Calculated properties

| Formula | Space group | Theory | Remark | Maximum zone-center phonon frequency (no LO-TO splitting) [1/cm] |
|---|---|---|---|---|
| Na₂ZrAs₂ | P3̄m1 | PET-OMat-S (machine-learned potential) | without LO-TO splitting | 210 |
| HgGeS | P3m1 | rVV10 | without LO-TO splitting | 342 |
| BaNiBiO₆ | P312 | DFT-r2SCAN | without LO-TO splitting | 600 |
| PdFe₈Pt | Cmmm | PET-OMat-S (machine-learned potential) | without LO-TO splitting | 284 |
| TaTiWMo | P4mm | PET-OMat-S (machine-learned potential) | without LO-TO splitting | 267 |
| Na₂CuSnCl₆ | R3 | PET-OMat-S (machine-learned potential) | without LO-TO splitting | 211 |
| wurtzite CdSe | P63mc | PET-MAD, harmonic, on a structure that the potential relaxed and DFT didn't | without LO-TO splitting | 184 |
| Li6PO5Br | F-43m | r²SCAN+D4 | without LO-TO splitting | 1036 |